formula & symmetry & system & theory & remark & result \\
\hline
CuSnIrS4 & Imma, #74 & (101)-oriented surface, outermost layer Sn, subsurface Cu, from the bulk band edges & HSE & - & surface electron affinity 3.23 eV \\
TiNb(PO4)3 & R3c, #161 & n-type carriers & HSE06 + spin-orbit coupling & The electrons are so heavy that they may hop rather than move in bands, which the calculation assumes & highest power factor over relaxation time (300 K) 8.0 ×10¹⁰ W/(m K² s); highest power factor over relaxation time (600 K) 9.3 ×10¹⁰ W/(m K² s); highest power factor over relaxation time (900 K) 9.4 ×10¹⁰ W/(m K² s) \\
Y5Ge2O12 & C2/m, #12 & - & mBEEF & - & density of states within about 0.4 eV of the Fermi level 0.652 states/eV per atom \\
ZnBeTe2 & Pmn21 & Te on Zn's site, in the growth that favours it most & r²SCAN+rVV10 with HSE06 band edges & - & formation energy with Fermi level at valence band top (charge +2) 1.62 eV; formation energy with Fermi level at valence band top (charge +1) 1.68 eV; formation energy with Fermi level at valence band top (charge 0) 2.10 eV; formation energy with Fermi level at valence band top (charge -1) 3.42 eV; formation energy with Fermi level at valence band top (charge -2) 4.83 eV \\
Bi2OS2 & P4/nmm, #129 & bismuth on the sulfur site, 2c lattice site at (0.25, 0.25, 0.39) in reduced coordinates & r²SCAN+rVV10 with HSE06 band edges & further charges may be stable & zero phonon line (hole capture at charge -1) 0.66 eV; relaxation energy (hole capture at charge -1) 0.17 eV; emission peak if radiative (hole capture at charge -1) 0.50 eV; emission width at 300 K (hole capture at charge -1) 0.22 eV \\
Sc6MnIn2 & P-62m & - & r²SCAN + spin-orbit coupling & - & magnetic anisotropy constant 0.049 MJ/m³; magnetic anisotropy energy 0.063 meV per magnetic atom \\
C14H12N2O8 & P-1, #2 & - & r²SCAN+rVV10 & - & hole mass (at 13° from c) 13 m_e; hole mass (at 22° from the normal to the bc plane) 23 m_e \\
CaZnGe2N4 & I-4 & - & r²SCAN & - & isochoric specific heat at 298 K 0.473 J/(g K) \\